Simulation summary

CrBaC [P4/nmm, No. 129]
functional: r2SCAN+rVV10
resistivity times mean free path along worst axis: 180 ×10⁻¹⁶ Ω m²

Sc2CH2 [P-3m1]
functional: DFT-r2SCAN
resistivity times mean free path along worst axis: 64.9 ×10⁻¹⁶ Ω m²

AuPdZrHf [P4mm, No. 99]
functional: DFT-r2SCAN
resistivity times mean free path along worst axis: 16.3 ×10⁻¹⁶ Ω m²

Ir3La8PTe4 [R-3m, No. 166]
functional: r2SCAN+rVV10
resistivity times mean free path along worst axis: 37.9 ×10⁻¹⁶ Ω m²

AgPd3Sr2As4 [P-4m2, No. 115]
functional: DFT-r2SCAN
resistivity times mean free path along worst axis: 34.8 ×10⁻¹⁶ Ω m²

GaNiLa2 [P21/m, No. 11]
functional: DFT-r2SCAN
resistivity times mean free path along worst axis: 44.8 ×10⁻¹⁶ Ω m²

Sn4Cu9Nd [I4/mcm, No. 140]
functional: DFT-r2SCAN
resistivity times mean free path along worst axis: 38.2 ×10⁻¹⁶ Ω m²

Au5NbZr6 [Cmmm, No. 65]
functional: DFT-r2SCAN
resistivity times mean free path along worst axis: 15.7 ×10⁻¹⁶ Ω m²

PdWHf2 [P4/mmm, No. 123]
functional: DFT-r2SCAN
resistivity times mean free path along worst axis: 17.4 ×10⁻¹⁶ Ω m²

Fe4Sb3 [C2/m, No. 12]
functional: DFT-r2SCAN
resistivity times mean free path along worst axis: 30.4 ×10⁻¹⁶ Ω m²
spin polarisation of current: 79 %

Zn2Cu5Mg [P4/mmm, No. 123]
functional: DFT-r2SCAN
resistivity times mean free path along worst axis: 8.11 ×10⁻¹⁶ Ω m²

InCuSc [P-62m, No. 189]
functional: DFT-r2SCAN
resistivity times mean free path along worst axis: 81.2 ×10⁻¹⁶ Ω m²